Simulation summary

monoclinic InTaCl8 (space group P2, no. 3); DFT (LDA) (remark: doubtful: it relaxed to a cell whose proportions differ from the given one's by over 8%); volume of the conventional unit cell: 245.8 Å³; number of atoms in the cell: 10; volume per atom: 24.58 Å³
tetragonal ordered Zr0.5Ti1.5Ge (space group I4mm, no. 107); DFT (r2SCAN); volume of the conventional unit cell (12 atoms): 206.4 Å³; volume per atom: 17.20 Å³
tetragonal PbSn4SeTe4 (space group I4mm, no. 107); DFT (PBEsol); volume of the conventional unit cell (20 atoms): 613.7 Å³
cubic Sn (space group Ia-3, no. 206); PET-OMAD-S (machine-learned potential); volume of the conventional unit cell (16 atoms): 501.0 Å³
H2HfTeO6 (space group R-3); DFT (r2SCAN); volume of the conventional unit cell (hexagonal axes): 270.1 Å³; number of atoms in the cell: 30; volume per atom: 9.004 Å³
ZnAl2O4 spinel; HSEsol; volume of the conventional unit cell (56 atoms): 516.9 Å³; volume per atom: 9.230 Å³
monoclinic KSbF4 (space group C2, no. 5); DFT (PBEsol); volume of the conventional unit cell (12 atoms): 214.6 Å³
tetragonal LiV2TcO9 (space group P4/n, no. 85); DFT (r2SCAN); volume of the conventional unit cell (Z = 2): 364.3 Å³
NiAg8In5 (space group Amm2); SOGGA; volume of the conventional unit cell (Z = 2): 496.2 Å³; volume per atom: 17.72 Å³
monoclinic WMo2Al8 (space group C2/m, no. 12); DFT (PBEsol); volume of the conventional unit cell: 326.5 Å³; number of formula units Z: 2
AuBe5-type LuCu5; DFT (r2SCAN); volume of the conventional unit cell: 329.3 Å³; number of atoms in the cell: 24
triclinic AgBi8Sc7(BO3)16 (space group P-1, no. 2); r2SCANh; volume of the conventional unit cell: 911.2 Å³; number of atoms in the cell: 80; volume per atom: 11.39 Å³
L12 YPt3; DFT (PBEsol); volume of the conventional unit cell: 67.04 Å³; number of formula units Z: 1
tetragonal V4WRu (space group P4/mmm, no. 123); PET-OMat-S (machine-learned potential); volume of the conventional unit cell (6 atoms): 83.06 Å³
triclinic Ag8Al7SbO16 (space group P1, no. 1); r2SCANh; volume of the conventional unit cell (32 atoms): 415.4 Å³; volume per atom: 12.98 Å³
tetragonal FePt3Pd12 (space group P4/mmm, no. 123); DFT (PBEsol); volume of the conventional unit cell (Z = 1): 231.4 Å³
alpha-cristobalite SiO2 (space group P4_12_12, no. 92); DFT (PBE); volume of the conventional unit cell (12 atoms): 183.3 Å³
Mg3Ga2O4 (space group P-3m1); DFT (r2SCAN); volume of the conventional unit cell: 104.8 Å³; number of formula units Z: 1; volume per atom: 11.64 Å³
trigonal In2SiGeO6 (space group P31m, no. 157); r2SCAN+D3(BJ)-ATM; volume of the conventional unit cell: 139.7 Å³; number of formula units Z: 1; volume per atom: 13.97 Å³
orthorhombic CuAu14Zn (space group Amm2, no. 38); DFT (r2SCAN); volume of the conventional unit cell (32 atoms): 545.0 Å³
Ba2MgB6O12 (space group R-3); hybrid DFT (HSE06); volume of the conventional unit cell (hexagonal axes): 732.7 Å³; number of formula units Z: 3
Sc2CoIn (space group P4/mmm); DFT (r2SCAN); volume of the conventional unit cell: 76.32 Å³; number of formula units Z: 1
Hg6S5Se (space group P3m1); WC; volume of the conventional unit cell: 315.0 Å³; number of atoms in the cell: 12
monoclinic Zn3AsCl2I (space group Pm, no. 6); DFT (r2SCAN); volume of the conventional unit cell: 190.9 Å³; number of atoms in the cell: 7